Computed values

ScTa2Ru (Immm), (010) surface, 9.0 Å film by r²SCAN => surface energy per unit area 2.18 J/m²
cubic Ti3W intermetallic (#225), (210) slab by r²SCAN => surface energy per unit area 2.15 J/m²
Ta5WC6 (C2/m), (110) surface, 8.9 Å film by MACE-MPA-0 (machine-learned potential) => surface energy per unit area 2.23 J/m²
rhombohedral BiNi4O8 (bismuth nickel oxide) (#166), (0001) slab by r²SCAN => surface energy per unit area 0.30 J/m²
V8GaC4 (C2/m), (31-1) surface by r²SCAN => surface energy per unit area 2.47 J/m²
hexagonal Hf2TiMo3C6 (hafnium titanium molybdenum carbide) (#193), (11-20) slab by r²SCAN => surface energy per unit area 2.90 J/m²
orthorhombic caesium nitrate (210) surface (#62) by r2SCAN+rVV10 => surface energy per unit area 0.23 J/m²
silver subfluoride (Ag2F) (P-3m1), (01-11) surface by r2SCAN+rVV10 => surface energy per unit area 0.83 J/m²
orthorhombic TaWB (tantalum tungsten boride) (#63), (001) slab, outermost layer a half-occupied layer of TaWB, subsurface TaWB by r²SCAN => surface energy per unit area 4.04 J/m²
triclinic Ag4Zn3Al2 intermetallic (#2), (212) slab by r²SCAN => surface energy per unit area 0.95 J/m²
hexagonal Tm2Ni12As7 (thulium nickel arsenide) (#174), (12-31) slab, no spin by r²SCAN => surface energy per unit area 1.19 J/m²
tetragonal Ti4Rh3 intermetallic (#139), (112) slab by r²SCAN => surface energy per unit area 2.03 J/m²